First-principles data

We ran r2SCAN+rVV10 on cubic Mg2Sn(110) covered by orthorhombic Ag3Sn(100) and found that its shortest nearest-neighbor distance across the interface is 2.74 Å and its interface dipole potential step ΔV is 0.67 eV. When TiSi2(010) [Cmcm] covered by body-centered cubic W(100) is calculated with r2SCAN+rVV10, the shortest nearest-neighbor distance across the interface is 2.45 Å. When rhombohedral KErS2(0001) covered by cubic LaH2(111) is calculated with r2SCAN+rVV10, the shortest nearest-neighbor distance across the interface is 2.83 Å and the interface dipole potential step ΔV is 1.45 eV. We ran r2SCAN+rVV10 on fluorite-type RaF2(111) covered by D03 LaMg3(111) and found that its shortest nearest-neighbor distance across the interface is 2.39 Å and its interface dipole potential step ΔV is 0.96 eV. We ran r2SCAN+rVV10 on orthorhombic PtO2(110) covered by hexagonal WC(10-10) and found that its shortest nearest-neighbor distance across the interface is 1.37 Å and its interface dipole potential step ΔV is -1.89 eV. When Fm-3m PrH2(111) on Pnma SrY2O4(001) is calculated with r2SCAN+rVV10, the shortest nearest-neighbor distance across the interface is 2.42 Å and the interface dipole potential step ΔV is 1.08 eV. We ran r2SCAN+rVV10 on P6/mmm ZrB2(0001) on P63/mmc WS2(0001) and found that its shortest nearest-neighbor distance across the interface is 2.60 Å and its interface dipole potential step ΔV is 0.18 eV. We ran r2SCAN+rVV10 on trigonal CaMg2As2(10-11) covered by orthorhombic VB(111) and found that its shortest nearest-neighbor distance across the interface is 2.21 Å and its interface dipole potential step ΔV is 1.43 eV.